Simulation summary

trigonal magnesium aluminate [P3m1] (at a temperature of 600 K) was studied in DFT (r2SCAN), where its κ<sub>L</sub> along a equals 12 W/m-K, its κ<sub>lat</sub> (b axis) equals 12 W/m-K and its lattice part of the thermal conductivity along c equals 11 W/m-K.

In experiments on LaSc3(BO3)4 (C2/c), the thermal conductivity is 3.2 W/(m K) (monoclinic, single crystal, 300 K, undoped). monoclinic lanthanum scandium borate [C2/c] (at a temperature of 300 K) was studied in DFT (r2SCAN), where its κ<sub>L</sub> along a equals 3.0 W/m-K, its κ<sub>lat</sub> (b axis) equals 3.6 W/m-K and its lattice part of the thermal conductivity along c equals 2.4 W/m-K.

matlockite-type strontium fluorochloride (at a temperature of 300 K) was studied in DFT (r2SCAN), where its κ<sub>L</sub> along a equals 3.9 W/m-K, its κ<sub>lat</sub> (b axis) equals 3.9 W/m-K and its lattice part of the thermal conductivity along c equals 2.1 W/m-K.

tetragonal CrCu<sub>2</sub>Se<sub>4</sub> [I-42m] (at a temperature of 300 K) was studied in r2SCAN+rVV10, where its κ<sub>L</sub> equals 4.6 W/m-K, its lattice thermal conductivity κ<sub>pure</sub> of isotopically pure material equals 4.7 W/m-K, its phonon thermal conductivity for a grain size of 100 nm equals 2.9 W/m-K, its phonon thermal diffusivity equals 2.6 mm²/s, its heat capacity at constant volume (C<sub>v</sub>) equals 1.76 MJ/(m³ K) and its heat-capacity-weighted anharmonic linewidth (% of frequency) equals 1.3.

LaCrIrO6 [P-31c] (at 600 K) was studied in r2SCAN+U, where its κ<sub>L</sub> along a equals 2.5 W/m-K, its κ<sub>lat</sub> (b axis) equals 2.5 W/m-K and its lattice part of the thermal conductivity along c equals 2.1 W/m-K.

Within r2SCAN+U, monoclinic PtMnSbO<sub>6</sub> [C2/c] (at a temperature of 300 K) is found to have a κ<sub>L</sub> of 13 W/m-K, a lattice thermal conductivity κ<sub>pure</sub> of isotopically pure material of 13 W/m-K, a phonon thermal conductivity for a grain size of 100 nm of 7.9 W/m-K, a phonon thermal diffusivity of 4.6 mm²/s, a heat capacity at constant volume (C<sub>v</sub>) of 2.75 MJ/(m³ K) and a heat-capacity-weighted anharmonic linewidth (% of frequency) of 0.84.

Within DFT (r2SCAN), Ca6Al7O16 [I-43d] (at 300 K) (remark: metallic, and in good metals electrons carry most of the heat; the lattice part leaves out scattering by electrons, so may be too high) is found to have a κ<sub>L</sub> of 4.5 W/m-K, a lattice thermal conductivity κ<sub>pure</sub> of isotopically pure material of 4.5 W/m-K, a phonon thermal conductivity for a grain size of 100 nm of 2.8 W/m-K, a phonon thermal diffusivity of 2.2 mm²/s, a heat capacity at constant volume (C<sub>v</sub>) of 2.01 MJ/(m³ K) and a heat-capacity-weighted anharmonic linewidth (% of frequency) of 2.0.

Within DFT (r2SCAN), Au7P10I [P-31m] (at 300 K) is found to have a κ<sub>L</sub> of 3.2 W/m-K, a lattice thermal conductivity κ<sub>pure</sub> of isotopically pure material of 3.2 W/m-K, a phonon thermal conductivity for a grain size of 100 nm of 2.3 W/m-K, a phonon thermal diffusivity of 1.8 mm²/s, a heat capacity at constant volume (C<sub>v</sub>) of 1.74 MJ/(m³ K) and a heat-capacity-weighted anharmonic linewidth (% of frequency) of 1.5.

Bi2TeO6 [P21/c] (at 300 K) was studied in DFT (r2SCAN), where its κ<sub>L</sub> equals 2.9 W/m-K, its lattice thermal conductivity κ<sub>pure</sub> of isotopically pure material equals 3.0 W/m-K, its phonon thermal conductivity for a grain size of 100 nm equals 2.2 W/m-K, its phonon thermal diffusivity equals 1.5 mm²/s, its heat capacity at constant volume (C<sub>v</sub>) equals 1.98 MJ/(m³ K) and its heat-capacity-weighted anharmonic linewidth (% of frequency) equals 2.2.

Within r2SCAN+rVV10, triclinic NbSe<sub>2</sub>Cl<sub>2</sub> [P-1] (at a temperature of 300 K) is found to have a κ<sub>L</sub> of 4.6 W/m-K, a lattice thermal conductivity κ<sub>pure</sub> of isotopically pure material of 4.7 W/m-K, a phonon thermal conductivity for a grain size of 100 nm of 2.8 W/m-K, a phonon thermal diffusivity of 2.9 mm²/s, a heat capacity at constant volume (C<sub>v</sub>) of 1.61 MJ/(m³ K) and a heat-capacity-weighted anharmonic linewidth (% of frequency) of 1.4.

orthorhombic AuRbO<sub>2</sub> [Cmcm] (at a temperature of 600 K) was studied in DFT (r2SCAN), where its κ<sub>L</sub> equals 2.1 W/m-K, its lattice thermal conductivity κ<sub>pure</sub> of isotopically pure material equals 2.1 W/m-K, its phonon thermal conductivity for a grain size of 100 nm equals 2.0 W/m-K, its phonon thermal diffusivity equals 1.2 mm²/s, its heat capacity at constant volume (C<sub>v</sub>) equals 1.81 MJ/(m³ K) and its heat-capacity-weighted anharmonic linewidth (% of frequency) equals 7.2.

tetragonal SnHfO<sub>4</sub> [I4<sub>1</sub>md] (at a temperature of 300 K) was studied in DFT (r2SCAN), where its κ<sub>L</sub> along a equals 18 W/m-K, its κ<sub>lat</sub> (b axis) equals 18 W/m-K and its lattice part of the thermal conductivity along c equals 25 W/m-K.

Within DFT (r2SCAN), tetragonal strontium disulfide [I4/mcm] (at a temperature of 300 K) is found to have a κ<sub>L</sub> of 4.7 W/m-K, a lattice thermal conductivity κ<sub>pure</sub> of isotopically pure material of 4.7 W/m-K, a phonon thermal conductivity for a grain size of 100 nm of 3.3 W/m-K, a phonon thermal diffusivity of 2.9 mm²/s, a heat capacity at constant volume (C<sub>v</sub>) of 1.59 MJ/(m³ K) and a heat-capacity-weighted anharmonic linewidth (% of frequency) of 1.9.

Within DFT (r2SCAN), β-Ni<sub>4</sub>Mo (at a temperature of 600 K) (remark: metallic, and in good metals electrons carry most of the heat; by r2SCAN, their part is 22 W/(m K) at 300 K; the lattice part leaves out scattering by electrons, so may be too high) is found to have a κ<sub>L</sub> of 9.4 W/m-K, a lattice thermal conductivity κ<sub>pure</sub> of isotopically pure material of 10 W/m-K, a phonon thermal conductivity for a grain size of 100 nm of 8.2 W/m-K, a phonon thermal diffusivity of 2.6 mm²/s, a heat capacity at constant volume (C<sub>v</sub>) of 3.58 MJ/(m³ K) and a heat-capacity-weighted anharmonic linewidth (% of frequency) of 1.4.

black dioptase (CuSiO3) [R-3] (at 600 K) was studied in DFT (r2SCAN), where its κ<sub>L</sub> along a equals 3.5 W/m-K, its κ<sub>lat</sub> (b axis) equals 3.5 W/m-K and its lattice part of the thermal conductivity along c equals 3.7 W/m-K.

Within r2SCAN+rVV10, monoclinic palladium diselenide [P2<sub>1</sub>/c] (at a temperature of 600 K) is found to have a κ<sub>L</sub> along a of 1.8 W/m-K, a κ<sub>lat</sub> (b axis) of 5.5 W/m-K and a lattice part of the thermal conductivity along c of 8.4 W/m-K.